Cs₃ZnH₅ [I4/mcm, No. 140], native Zn interstitial / r²SCAN with HSE06 band edges (remark: further charges may be stable) / zero phonon line (hole capture at charge -1) 3.24 eV / relaxation energy (hole capture at charge -1) 0.48 eV / emission peak if radiative (hole capture at charge -1) 2.76 eV / emission width at 300 K (hole capture at charge -1) 0.50 eV
lutetium aluminum garnet (Lu₃Al₅O₁₂) [Ia3̄d, No. 230], Zr incorporated on the Lu sublattice / r²SCAN with HSE06 band edges / zero phonon line (hole capture at charge 0) 5.04 eV / relaxation energy (hole capture at charge 0) 0.97 eV / mean phonon energy (hole capture at charge 0) 73 meV / lower bound on the Huang Rhys factor (hole capture at charge 0) 13.3 / classical barrier to nonradiative capture (hole capture at charge 0) 4.24 eV / emission peak if radiative (hole capture at charge 0) 4.07 eV